Formula, Functional, MFP above which phonons contribute half of κ_L at 300 K from the Boltzmann transport equation with r²SCAN+U [nm], "4-phonon to total scattering rate ratio τ_4ph⁻¹/τ_tot⁻¹ for heat-carrying modes (phonon BTE, r2SCAN+U, 300 K) [%]"
GdFeO3-type YTiO3, r2SCAN+U, 30.4, 5.7